{"compound": "KRhHCl6", "space_group": "P1", "method": "r2SCAN+rVV10 shifted to the HSE06 gap", "n∞": 2.37, "optical dielectric constant": 5.64, "long-wavelength refractive-index anisotropy": 0.813, "Δn(589 nm)": 1.399, "direct absorption onset at α = 1 μm⁻¹ [eV]": 1.37}
{"compound": "C12H7LaN2O7", "space_group": "Cc", "method": "r2SCAN+rVV10", "formation energy relative to the convex hull [meV atom⁻¹]": 187, "crystal binding energy relative to isolated atoms [eV atom⁻¹]": 5.66, "crystal density [g/cc]": 2.42}